Values from experiment

| compound | ordered moment [μB], lab-measured |
|---|---|
| NpS (for Np) | 0.9 |
| KFe1.5Se2 (122 phase, rhombus iron vacancy order, for Fe) | 2.8 |
| Fe3Si (Fm-3m, Cu2MnAl type, Fe I site, for Fe) | 1.15 |
| YBa2Cu2.64Fe0.36O6.4 (saturation, M1 site (Cu1 chains), site average with Fe, for Cu) | 0.26 |